{"formula": "delafossite LuAgO2", "sg": "R-3m, #166", "xc": "SevenNet-0 (machine-learned potential)", "cell volume V (hexagonal axes, 12 atoms) [Å³]": 189.8, "volume per atom [Å³]": 15.81}
{"formula": "ordered GaP0.2As0.8", "sg": "I-4m2, #119", "xc": "GFN1-xTB (tight binding)", "cell volume V (20 atoms) [Å³]": 473.9, "volume per atom [Å³]": 23.70}
{"formula": "TlIn2Sn2Cl7", "sg": "C2/m, #12", "xc": "r²SCAN+rVV10", "conventional cell volume (24 atoms) [Å³]": 773.3, "volume per atom [Å³]": 32.22}
{"formula": "calcite-type TiBO3", "sg": "R-3c", "xc": "PBEsol", "unit cell volume (hexagonal axes) [Å³]": 277.6, "number of formula units Z": 6, "volume per atom [Å³]": 9.253}
{"formula": "Fe2Co2Pd4As3P", "sg": "Fmm2", "xc": "HSEsol", "volume of the conventional unit cell [Å³]": 616.8, "number of formula units Z": 4}
{"formula": "H6VO3F3", "sg": "R3m, #160", "xc": "PBEsol", "remark": "doubtful", "unit cell volume (hexagonal axes) [Å³]": 366.7, "number of atoms in the cell": 39}
{"formula": "Sc2InAlN4", "sg": "P2/m, #10", "xc": "PET-OMAD-S (machine-learned potential)", "unit cell volume [Å³]": 86.74, "number of formula units Z": 1}
{"formula": "Pd3Ni4Ge4Si", "sg": "I4mm, #107", "xc": "PET-OMat-S (machine-learned potential)", "unit-cell volume [Å³]": 338.2, "number of atoms in the cell": 24}